Simulation summary

According to HSE, Na2AgP2O7 (space group C2/c, monoclinic) has a calculated VBM–CBM gap of 2.34 eV.